Simulation summary

With PBEsol+DMFT at 600 K with a fixed double counting, we obtain for SrLa5Ni2N6 (space group P4/nmm) a relative DMFT spectral weight of the magnetic ions at the poorer gap edge (taken as 0 for no gap or a gap set by a wide band) of 0.00 %.
Calculations on Fe7Ni5 (space group P4/mmm) (double counting: fixed, bands: r2scan, kelvin: 600) with r2SCAN+DMFT at 600 K with a fixed double counting yield a relative DMFT spectral weight of the magnetic ions at the poorer gap edge (taken as 0 for no gap or a gap set by a wide band) of 0.00 %.
With r2SCAN+DMFT at 600 K with a fixed double counting, we obtain for VCrMn4Ge2C2 (space group Amm2) (double counting: fixed, bands: r2scan, kelvin: 600) a relative DMFT spectral weight of the magnetic ions at the poorer gap edge (taken as 0 for no gap or a gap set by a wide band) of 0.00 %.
With r2SCAN+DMFT at 600 K with a fixed double counting, we obtain for molybdenum cobalt boride (MoCoB) (space group Pnma) a relative DMFT spectral weight of the magnetic ions at the poorer gap edge (taken as 0 for no gap or a gap set by a wide band) of 0.00 %.
Calculations on molybdenum manganese silicide (Mo$_{2}$Mn$_{3}$Si) (space group P6$_{3}$/mmc) (double counting: fixed, bands: r2scan, kelvin: 600) with r2SCAN+DMFT at 600 K with a fixed double counting yield a relative DMFT spectral weight of the magnetic ions at the poorer gap edge (taken as 0 for no gap or a gap set by a wide band) of 0.00 %.
With r2SCAN+DMFT at 600 K with a fixed double counting, we obtain for Ti$_{3}$SiN$_{2}$ (space group P6$_{3}$/mmc) a relative DMFT spectral weight of the magnetic ions at the poorer gap edge (taken as 0 for no gap or a gap set by a wide band) of 0.00 %.
Calculations on chromium telluride (Cr$_{9}$Te) (space group P4/mmm) (double counting: fixed, bands: r2scan, kelvin: 600) with r2SCAN+DMFT at 600 K with a fixed double counting yield a relative DMFT spectral weight of the magnetic ions at the poorer gap edge (taken as 0 for no gap or a gap set by a wide band) of 0.00 % and a mean long-time local moment on chromium in dynamical mean-field theory of 0.64 Bohr magnetons.
Calculations on La3V2N6 (space group I4/mmm) with PBEsol+DMFT at 600 K yield a relative DMFT spectral weight of the magnetic ions at the poorer gap edge (taken as 0 for no gap or a gap set by a wide band) of 0.00 %.
With PBEsol+DMFT at 600 K with a fixed double counting, we obtain for NiPd$_{2}$Zn intermetallic (space group I4/mmm) (double counting: fixed, kelvin: 600) a relative DMFT spectral weight of the magnetic ions at the poorer gap edge (taken as 0 for no gap or a gap set by a wide band) of 0.00 %.
Calculations on TaRu$_{3}$ intermetallic (space group Pm-3m) with PBEsol+DMFT at 600 K with a fixed double counting yield a relative DMFT spectral weight of the magnetic ions at the poorer gap edge (taken as 0 for no gap or a gap set by a wide band) of 0.00 %.
Calculations on sodium nickel oxide (NaNi$_{4}$O$_{8}$) (space group Cmcm) with r2SCAN+DMFT at 600 K yield a relative DMFT spectral weight of the magnetic ions at the poorer gap edge (taken as 0 for no gap or a gap set by a wide band) of 16 %.
With PBEsol+DMFT at 600 K with a fixed double counting, we obtain for Cr5Si3 (space group I4/mcm) (double counting: fixed, bands: pbesol, kelvin: 600) a relative DMFT spectral weight of the magnetic ions at the poorer gap edge (taken as 0 for no gap or a gap set by a wide band) of 0.00 %.
Calculations on Zr$_{3}$VPd$_{4}$Pb$_{4}$ intermetallic (space group P-43m) (double counting: fixed, bands: r2scan, kelvin: 600) with r2SCAN+DMFT at 600 K with a fixed double counting yield a relative DMFT spectral weight of the magnetic ions at the poorer gap edge (taken as 0 for no gap or a gap set by a wide band) of 0.00 %.
Calculations on LiTiFeGa intermetallic (space group F-43m) (double counting: fixed, bands: r2scan, kelvin: 600) with r2SCAN+DMFT at 600 K with a fixed double counting yield a relative DMFT spectral weight of the magnetic ions at the poorer gap edge (taken as 0 for no gap or a gap set by a wide band) of 0.00 %.
With PBEsol+DMFT at 600 K with a fixed double counting, we obtain for niobium iron boride (Nb$_{2}$FeB$_{2}$) (space group P4/mbm) (double counting: fixed, bands: pbesol, kelvin: 600) a relative DMFT spectral weight of the magnetic ions at the poorer gap edge (taken as 0 for no gap or a gap set by a wide band) of 0.00 %.
Calculations on CoPd$_{2}$Be$_{3}$ intermetallic (space group P-3m1) (double counting: fixed, bands: pbesol, kelvin: 600) with PBEsol+DMFT at 600 K with a fixed double counting yield a relative DMFT spectral weight of the magnetic ions at the poorer gap edge (taken as 0 for no gap or a gap set by a wide band) of 0.00 %.